Calculated properties

We ran r2SCAN+rVV10 on MgSiAs2(101) deposited on ZnSe(110) and found that its work of separation is 0.715 J m-2, its shortest film–substrate distance is 2.36 angstrom and its interfacial dipole energy is -0.0357 eV.